Computed values

SrFeCr2O8 (C2/m) by r2SCAN+U → b-axis hole effective mass 2.4 m0, hole effective mass mh* at 9° from [100] 43 m0
orthorhombic NaAgCdCl₄ (sodium silver cadmium chloride) (#74) by r2SCAN+rVV10 → b-axis hole effective mass 2.8 m0, hole mass parallel to the c-axis 4.7 m0, mh* along a 6.0 m0
trigonal CsRbPdF₆ (cesium rubidium palladium fluoride) (#156) by r2SCAN → hole effective mass in the ab plane 28 m0, hole mass parallel to the c-axis 5.9 m0
monoclinic Br1 F2 K1 Sn1 (#11) by r2SCAN+rVV10 → hole effective mass along [10−1] 1.7 m0, hole effective mass along a direction 10° from [101] 3.2 m0, b-axis hole effective mass 3.2 m0
tetragonal Cr1 Cu1 O6 Sb1 (#102) by r2SCAN+U → hole effective mass in the ab plane 3.7 m0, hole mass parallel to the c-axis 15 m0
monoclinic C₈H₄N₂S₂ (#14) by r2SCAN+rVV10 → hole effective mass mh* at 2° from [100] 1.1 m0, hole effective mass at 2° from the c* axis 12 m0, b-axis hole effective mass 19 m0
rhombohedral K₄Pr₃NpS₈ (potassium praseodymium neptunium sulfide) (#166) by r2SCAN+rVV10 → hole effective mass in the ab plane 1.6 m0, hole mass parallel to the c-axis 36 m0
monoclinic Ca₅PbBr₁₂ (calcium lead bromide) (#12) by r2SCAN+rVV10 → hole effective mass mh* at 19° from [100] 2.9 m0, b-axis hole effective mass 3.2 m0, hole effective mass at 19° from the c* axis 5.7 m0
α′-NaV₂O₅ by r2SCAN+U → mh* along a 2.8 m0, b-axis hole effective mass 8.0 m0
KNaCdSnS4 (I-4) by r2SCAN+rVV10 → hole effective mass in the ab plane 2.3 m0, hole mass parallel to the c-axis 0.70 m0
Li2SrCu2N2 (I41/amd) by r2SCAN → hole effective mass in the ab plane 1.1 m0
K2NaGaBr4 (P2/m) by r2SCAN+rVV10 → hole effective mass mh* at 8° from [001] 1.6 m0, b-axis hole effective mass 4.5 m0, mh* (8° from a*) 10 m0